According to r2SCAN+SOC, intermetallic NbZrCu₂ in P4mm has a cell volume V of 64.60 Å³ and a number of formula units Z of 1.